First-principles data

Co4InGe3 [R3, rhombohedral], (2-1-13) facet by r²SCAN → surface energy σ 1.20 J/m2